Ni₃InAlSe₂ (space group R3̄m); DFT (r2SCAN) (remark: the magnetic order is undecided); highest magnetic moment on any atom 0.10 μ_B; μ_0M_s 0.03 T; modulus of the electron spin polarization P(E_F) 22 %; energy gain of the FM state over the most stable alternative spin configuration 0.7 meV per magnetic atom
hexagonal HoInO₃; DFT (r2SCAN); atomic volume 13.8 Å³ per atom
half-Heusler MgNiSb; DFT (PBEsol) (remark: without LO-TO splitting); highest phonon wavenumber at q = 0 (without LO–TO splitting) 258 cm^-1
delta-hafnium(III) nitride, +3% uniaxial strain along [001], other dimensions held; DFT (r2SCAN) (remark: without LO-TO splitting); highest phonon wavenumber at q = 0 (without LO–TO splitting) 490 cm^-1